Simulation summary

| Formula | Space group | Functional | Result |
|---|---|---|---|
| Br1 Cl2 Ge3 I6 Rb3 | Cm, No. 8 | DFT-LDA | conventional cell volume 1031 Å³; number of atoms in the cell 30; volume per atom 34.37 Å³ |
| Mg4 O5 S3 | R3, No. 146 | r²SCAN | cell volume V (hexagonal axes) 456.1 Å³; number of atoms in the cell 36 |
| Rh2S3 | P21/m | r²SCAN | cell volume (Z = 2) 176.8 Å³ |
| Lu$_{3}$GaZr$_{2}$F$_{20}$ (lutetium gallium zirconium fluoride) | P1, No. 1 | r²SCAN | cell volume V (Z = 1) 385.3 Å³ |
| antimony trichloride difluoride | I$\bar{4}$, No. 82 | r²SCAN+rVV10 | unit cell volume 1145 Å³; number of formula units Z 8 |
| Nb-Ag-Au compound Nb$_{10}$AgAu | C2/m, No. 12 | GGA-PBEsol | volume of the unit cell 417.7 Å³; number of formula units Z 2 |
| S1 Se3 Te1 Zn5 | Imm2, No. 44 | PET-OMat-S (machine-learned potential) | unit-cell volume 480.8 Å³; number of atoms in the cell 20 |
| In2 Li2 S6 Si1 | Cc, No. 9 | revPBE+D3 | unit cell volume (44 atoms) 908.2 Å³ |
| Hg3 S2 Se1 | I$\bar{4}$m2, No. 119 | PET-MAD-S 1.6 (machine-learned potential) | unit cell volume (12 atoms) 327.9 Å³ |
| W$_{2}$MoTe$_{6}$ (tungsten molybdenum telluride) | C2/m, No. 12 | rev-vdW-DF2 | conventional cell volume 462.2 Å³; number of atoms in the cell 18 |
| Al2 C1 Hf6 N1 | C2/m, No. 12 | PET-OMAD-S (machine-learned potential) | unit cell volume 334.0 Å³; number of atoms in the cell 20 |
| MgAl$_{2}$C$_{2}$ (magnesium aluminum carbide) | P4$_{2}$/nmc, No. 137 | HSEsol | cell volume V 126.6 Å³; number of atoms in the cell 10 |
| 2H-indium arsenide | - | r²SCAN | cell volume 114.0 Å³; number of atoms in the cell 4 |
| Pb$_{2}$TiNbSe$_{6}$ (lead titanium niobium selenide) | P$\bar{3}$m1, No. 164 | GGA-PBE | conventional cell volume 260.0 Å³; number of atoms in the cell 10; volume per atom 26.00 Å³ |
| Ge1 Si6 Sn1 | R3, No. 146 | r²SCAN | unit-cell volume (hexagonal axes, 24 atoms) 482.8 Å³ |
| Br1 Cd1 Hg1 S1 | Cmmm, No. 65 | r²SCAN+D4 | unit cell volume (Z = 8) 869.1 Å³; volume per atom 27.16 Å³ |
| Hf$_{4}$SnC$_{3}$ (hafnium tin carbide) | P6$_{3}$/mmc, No. 194 | r²SCAN | conventional cell volume 237.5 Å³; number of atoms in the cell 16 |
| Hf$_{6}$AlGaN$_{2}$ (hafnium aluminum gallium nitride) | Amm2, No. 38 | r²SCAN | volume of the unit cell 327.6 Å³; number of atoms in the cell 20 |
| K$_{2}$NaYF$_{6}$ (potassium sodium yttrium fluoride) | Fm$\bar{3}$m, No. 225 | r²SCAN | conventional cell volume (40 atoms) 667.4 Å³ |
| BeInGaTe$_{4}$ (beryllium indium gallium telluride) | I$\bar{4}$, No. 82 | r²SCAN+rVV10 | unit cell volume (Z = 2) 420.1 Å³ |
| Li2AgSn | Fm-3m | r²SCAN | conventional cell volume (16 atoms) 274.2 Å³ |
| FeRh$_{6}$B$_{3}$ (iron rhodium boride) | Cm, No. 8 | r²SCAN | volume of the conventional unit cell 456.4 Å³; number of formula units Z 4 |
| Na3CuCl4 | P-43m | MACE-MPA-0 (machine-learned potential) | unit cell volume (8 atoms) 222.2 Å³ |
| MgScAlS$_{4}$ (magnesium scandium aluminum sulfide) | Imma, No. 74 | GGA-PBEsol | cell volume V (28 atoms) 550.9 Å³ |
| SrAg2S2 | P-3m1 | HISS+SOC | unit cell volume (Z = 1) 111.7 Å³; volume per atom 22.35 Å³ |
| cubic dizirconium carbide | - | PET-MAD-S 1.6 (machine-learned potential) | unit cell volume 852.5 Å³; number of atoms in the cell 48; volume per atom 17.76 Å³ |
| CdPb3Se4 | I-42m | MS-PBEl | cell volume 603.1 Å³; number of atoms in the cell 16 |
| LaNb$_{3}$O$_{6}$ (lanthanum niobium oxide) | P6$_{3}$22, No. 182 | HSE | conventional cell volume (20 atoms) 269.0 Å³ |
| MnNi$_{3}$Ti$_{2}$O$_{8}$ (manganese nickel titanium oxide) | R$\bar{3}$m, No. 166 | rigid-ion Morse (force field) | unit cell volume (hexagonal axes) 455.6 Å³; number of atoms in the cell 42; volume per atom 10.85 Å³ |
| L12 MgAg$_{3}$ | - | GGA-PBE | conventional cell volume 72.00 Å³; number of atoms in the cell 4 |
| ZnFeO3 | R3 | r²SCAN+U | conventional cell volume (hexagonal axes, Z = 6) 295.2 Å³; volume per atom 9.840 Å³ |
| La-Mg-Ag compound LaMg$_{2}$Ag$_{4}$ | I4/mmm, No. 139 | r²SCAN | unit cell volume 291.7 Å³; number of formula units Z 2 |